Simulation summary

* Al$_5$MnCrNb (space group I4mm, tetragonal), double counting: fixed, bands: pbesol, kelvin: 600: PBEsol+DMFT at 600 K with a fixed double counting spectral weight on magnetic ions normalised to the total at the poorer edge of the DMFT energy gap, assigned 0 if there is no gap or a broad band sets it 0.00 %
* AlCo$_2$Ge (space group P$\bar{6}$m2, hexagonal), double counting: fixed, bands: pbesol, kelvin: 600: PBEsol+DMFT at 600 K with a fixed double counting spectral weight on magnetic ions normalised to the total at the poorer edge of the DMFT energy gap, assigned 0 if there is no gap or a broad band sets it 0.00 %
* cubic FeGe, double counting: fixed, bands: r2scan, kelvin: 600: r2SCAN+DMFT at 600 K with a fixed double counting spectral weight on magnetic ions normalised to the total at the poorer edge of the DMFT energy gap, assigned 0 if there is no gap or a broad band sets it 0.00 %
* Ti2TaNb7Te16 (space group P-6m2), double counting: fixed, bands: r2scan, kelvin: 600: r2SCAN+DMFT at 600 K with a fixed double counting spectral weight on magnetic ions normalised to the total at the poorer edge of the DMFT energy gap, assigned 0 if there is no gap or a broad band sets it 0.00 %
* Fe3Co4In (space group Im-3m), double counting: fixed, bands: pbesol, kelvin: 600: PBEsol+DMFT at 600 K with a fixed double counting spectral weight on magnetic ions normalised to the total at the poorer edge of the DMFT energy gap, assigned 0 if there is no gap or a broad band sets it 0.00 %, DMFT average long-lived local moment per Fe atom 2.56 Bohr magnetons
* Mo$_4$N$_3$ (space group Imm2, orthorhombic): r2SCAN+DMFT at 600 K spectral weight on magnetic ions normalised to the total at the poorer edge of the DMFT energy gap, assigned 0 if there is no gap or a broad band sets it 0.00 %
* Fe$_2$MnTi$_3$C (space group Fd$\bar{3}$m, cubic), double counting: fixed, bands: pbesol, kelvin: 600: PBEsol+DMFT at 600 K with a fixed double counting spectral weight on magnetic ions normalised to the total at the poorer edge of the DMFT energy gap, assigned 0 if there is no gap or a broad band sets it 0.00 %
* Ni2Pd3Cu (space group P-3m1), double counting: fixed, bands: pbesol, kelvin: 600: PBEsol+DMFT at 600 K with a fixed double counting spectral weight on magnetic ions normalised to the total at the poorer edge of the DMFT energy gap, assigned 0 if there is no gap or a broad band sets it 0.00 %